Simulation summary

| Crystal | Space group | Method | Closest Pu–Br contact distance [Å] | Closest Rb–Br contact distance [Å] |
|---|---|---|---|---|
| RbPuBr5 | C2/c | r2SCAN+rVV10 | 2.69 | 3.41 |